TcK2I6 (P2_1/c, no. 14); r2SCAN+rVV10 and HSE06; band center of the strongest IR absorption: 189 cm^-1; IIR of the strongest band: 189 km/mol; total infrared absorption intensity: 864 km/mol; maximum polar LO phonon wavenumber: 205 cm^-1
Ir2TaScSb2 (Pmn2_1, no. 31); DFT (r2SCAN); band center of the strongest IR absorption: 199 cm^-1; IIR of the strongest band: 342 km/mol; total infrared absorption intensity: 1639 km/mol; maximum polar LO phonon wavenumber: 273 cm^-1
BaTe3 (P-421m); r2SCAN+rVV10 and r2SCAN; band center of the strongest IR absorption: 84 cm^-1; IIR of the strongest band: 182 km/mol; total infrared absorption intensity: 579 km/mol; maximum polar LO phonon wavenumber: 167 cm^-1
Ag5LaBa2S6 (C2/m, no. 12); DFT (r2SCAN); band center of the strongest IR absorption: 168 cm^-1; IIR of the strongest band: 1109 km/mol; total infrared absorption intensity: 4115 km/mol; maximum polar LO phonon wavenumber: 326 cm^-1
AlGaMnSe4 (I-4, no. 82); r2SCAN+rVV10 and HSE06; band center of the strongest IR absorption: 346 cm^-1; IIR of the strongest band: 640 km/mol; total infrared absorption intensity: 1715 km/mol; maximum polar LO phonon wavenumber: 385 cm^-1
WHfMgO6 (P4_2nm, no. 102); DFT (r2SCAN); band center of the strongest IR absorption: 316 cm^-1; IIR of the strongest band: 3052 km/mol; total infrared absorption intensity: 12920 km/mol; maximum polar LO phonon wavenumber: 877 cm^-1
MoO2Cl2·H2O (Pmn2_1, no. 31); r2SCAN+rVV10 and r2SCAN; band center of the strongest IR absorption: 771 cm^-1; IIR of the strongest band: 1855 km/mol; total infrared absorption intensity: 5753 km/mol; maximum polar LO phonon wavenumber: 3734 cm^-1
WCoGdNaO6 (P2_1, no. 4); r2SCAN+U and HSE06; band center of the strongest IR absorption: 357 cm^-1; IIR of the strongest band: 974 km/mol; total infrared absorption intensity: 9513 km/mol; maximum polar LO phonon wavenumber: 886 cm^-1
CoCl2·H2O (Pna2_1, no. 33); r2SCAN+U+rVV10 and HSE06; band center of the strongest IR absorption: 3595 cm^-1; IIR of the strongest band: 1458 km/mol; total infrared absorption intensity: 3884 km/mol; maximum polar LO phonon wavenumber: 3648 cm^-1
rhombohedral CsGeBr3 (R3m, no. 160); r2SCAN+rVV10 and r2SCAN; band center of the strongest IR absorption: 131 cm^-1; IIR of the strongest band: 781 km/mol; total infrared absorption intensity: 1151 km/mol; maximum polar LO phonon wavenumber: 210 cm^-1
C10H24BrN2NaO5 (C2, no. 5); r2SCAN+rVV10 and r2SCAN; band center of the strongest IR absorption: 3459 cm^-1; IIR of the strongest band: 1931 km/mol; total infrared absorption intensity: 8234 km/mol; maximum polar LO phonon wavenumber: 3475 cm^-1
CdMgO2 (R3m, no. 160); DFT (r2SCAN); band center of the strongest IR absorption: 378 cm^-1; IIR of the strongest band: 822 km/mol; total infrared absorption intensity: 2066 km/mol; maximum polar LO phonon wavenumber: 651 cm^-1
C8H10Br2MnN4O2 (C2/c, no. 15); r2SCAN+rVV10 and HSE06; band center of the strongest IR absorption: 3640 cm^-1; IIR of the strongest band: 1543 km/mol; total infrared absorption intensity: 6797 km/mol; maximum polar LO phonon wavenumber: 3659 cm^-1
Ca2ZrSnN4 (P2/m); DFT (r2SCAN); band center of the strongest IR absorption: 284 cm^-1; IIR of the strongest band: 4123 km/mol; total infrared absorption intensity: 13831 km/mol; maximum polar LO phonon wavenumber: 617 cm^-1
Ca2VO4 (I-42d); r2SCAN+U and HSE06; band center of the strongest IR absorption: 674 cm^-1; IIR of the strongest band: 1985 km/mol; total infrared absorption intensity: 5052 km/mol; maximum polar LO phonon wavenumber: 804 cm^-1
CaSiO3-walstromite; DFT (r2SCAN); band center of the strongest IR absorption: 958 cm^-1; IIR of the strongest band: 386 km/mol; total infrared absorption intensity: 3216 km/mol; maximum polar LO phonon wavenumber: 1103 cm^-1